First-principles data

crystal	symmetry	theory	direct absorption edge (α = 1 μm⁻¹) [eV]	computed onset energy in excess of the band gap Eg [eV]	direct absorption edge (α = 10 μm⁻¹) [eV]	coefficient of direct absorption for 589 nm light [per μm]	limiting efficiency of a 0.5-micrometre-thick solar cell based on the direct absorption spectrum [%]
Cl4Rb2S	I4/mmm	r2SCAN+rVV10 shifted to the HSE06 gap	4.52	1.03	4.55	0.00	0.3